Simulation summary

Formula & Space group & Method & Remark & K/G & Longitudinal wave speed c$_L$ [km s⁻¹] & Shear wave velocity [km s⁻¹] & Average sound speed v$_{avg}$ [km s⁻¹] & Debye temperature θ$_D$ [K] & Minimum lattice thermal conductivity κ$_{min}$ [W m-1 K-1] \\
\hline
Pt$_6$Ni$_3$La$_2$Ca & R$\bar{3}$m, no. 166 & DFT-r2SCAN & metallic, and in good metals electrons carry most of the heat & 2.63 & 4.23 & 2.12 & 2.38 & 271 & 0.69 \\